r²SCAN predicts that rock-salt ScS in Fm$\bar{3}$m (pressure: 8 GPa) has a density of states within about 0.2 eV of the Fermi level of 0.467 states/eV per atom, a mean Fermi velocity of 8.069 10⁵ m/s, a Drude plasma energy (mean over directions) of 7.068 eV and a resistivity times mean free path, ρλ (mean over directions) of 8.375 10⁻¹⁶ Ω m².